## ZrO2 in P42/nmc, P on O's site
r2SCAN with HSE06 band edges results
remark: further charges may be stable
trap level E$_t$ − E$_v$ (-1/+1): 3.66 eV
trap depth E$_c$ − E$_t$ (-1/+1): 2.05 eV

## TbErAg$_2$Se$_4$ in Cmm2, Zr$_{Er}$
r2SCAN with HSE06 band edges results
remark: further charges may be stable
N$_{unpaired}$ (excluding 4f, q = +1): 0.00
N$_{unpaired}$ (excluding 4f, q = 0): 1